DFT results

We ran r2SCAN on TiGa (space group Amm2) and found that its cell volume V (Z = 6) is 187.0 Å³. When Co4Cs2Se3S (space group #38) is calculated with PBEsol, the cell volume is 408.0 Å³, the number of formula units Z is 2 and the volume per atom is 20.40 Å³. We ran r2SCAN on Bi2HgPu (space group #123) and found that its volume of the unit cell (4 atoms) is 111.5 Å³ and its volume per atom is 27.87 Å³. We ran HSE06 on PdMn5 (space group #189) and found that its volume of the conventional unit cell (6 atoms) is 65.38 Å³. We ran MACE-MPA-0 (machine-learned potential) on ZrHfO4 (space group #119) and found that its cell volume V (12 atoms) is 175.6 Å³ and its volume per atom is 14.63 Å³. We ran GFN1-xTB (tight binding) on Al2Ga4P5As (space group #8) and found that its unit cell volume (Z = 2) is 532.8 Å³. When GaSnTlF6 (space group #143) is calculated with r2SCAN, the unit cell volume (Z = 1) is 148.0 Å³. We ran r2SCAN+rVV10 on Rb8At3Br4 (space group C2/m) and found that its unit-cell volume is 1472 Å³, its number of atoms in the cell is 30 and its volume per atom is 49.08 Å³. When BaPtZnAl2 (space group I4mm) is calculated with r2SCAN, the unit cell volume is 218.1 Å³ and the number of atoms in the cell is 10. We ran vdW-DF-cx on CsCl-type RuAl and found that its volume of the conventional unit cell is 26.59 Å³ and its number of formula units Z is 1. We ran r2SCAN on Er4P3I (space group #194) and found that its cell volume V is 378.6 Å³, its number of formula units Z is 2 and its volume per atom is 23.66 Å³. We ran PBEsol on Al5Cu2NiCo2 (space group #8) and found that its cell volume is 258.1 Å³ and its number of formula units Z is 2. When TaBiTe2Se2 (space group #156) is calculated with PBE+D3(BJ), the volume of the unit cell is 156.3 Å³ and the number of formula units Z is 1. We ran PET-OMAD-S (machine-learned potential) on KHgBr3 (space group Pm-3m) and found that its unit-cell volume (Z = 1) is 165.9 Å³. We ran LDA on SnPbSSe (space group #160) and found that its unit-cell volume (hexagonal axes, Z = 3) is 308.1 Å³ and its volume per atom is 25.68 Å³. We ran PET-OMat-S (machine-learned potential) on NaLiTe2 (space group P63/mmc) and found that its unit cell volume (8 atoms) is 230.6 Å³. When Lu2RhHg (space group P4/mmm) is calculated with r2SCAN, the unit cell volume is 84.60 Å³ and the number of formula units Z is 1. When LiAu2Sb (space group #123) is calculated with LDA (remark: doubtful: it relaxed to a cell whose proportions differ from the given one's by over 8%), the unit-cell volume (4 atoms) is 71.03 Å³. When ZnGa4Sb4Te (space group R3m) is calculated with r2SCAN, the unit-cell volume (hexagonal axes, Z = 3) is 865.2 Å³. We ran MACE-MPA-0 (machine-learned potential) on Zr2TiNb2N5 (space group #160) and found that its conventional cell volume (hexagonal axes) is 335.8 Å³ and its number of formula units Z is 3. We ran r2SCAN on LiGe3P3 (space group #26) and found that its unit cell volume is 289.8 Å³ and its number of atoms in the cell is 14. We ran MACE-MPA-0 (machine-learned potential) on ZrTe3 (space group #129) and found that its unit cell volume is 242.1 Å³, its number of atoms in the cell is 8 and its volume per atom is 30.26 Å³. When Ni2GeSi (space group #11) is calculated with LDA, the cell volume V (16 atoms) is 193.0 Å³. When Ir11Ni4Ti2Hf3 (space group #123) is calculated with r2SCAN, the unit cell volume is 284.6 Å³ and the number of formula units Z is 1. When PtCo (space group #12) is calculated with PBEsol, the unit cell volume (Z = 4) is 103.3 Å³ and the volume per atom is 12.92 Å³. When NbRh5 (space group Cmmm) is calculated with r2SCAN, the unit cell volume is 171.1 Å³ and the number of formula units Z is 2. When VO (space group #221) is calculated with r2SCAN, the unit cell volume (Z = 3) is 58.96 Å³. When MoNa8K7C16 (space group #6) is calculated with r2SCAN, the cell volume V (32 atoms) is 588.5 Å³. When PbTlGeO3F (space group #187) is calculated with HSE06, the unit cell volume is 142.2 Å³, the number of atoms in the cell is 7 and the volume per atom is 20.31 Å³. We ran vdW-DF-cx on ZnSn2CdO4 (space group #44) and found that its volume of the unit cell is 268.4 Å³ and its number of formula units Z is 2. When PrLiO2 (space group #14) is calculated with r2SCAN, the conventional cell volume is 202.7 Å³, the number of atoms in the cell is 16 and the volume per atom is 12.67 Å³. When LaCl3 (space group P63/mmc) is calculated with r2SCAN, the conventional cell volume is 196.2 Å³ and the number of formula units Z is 2.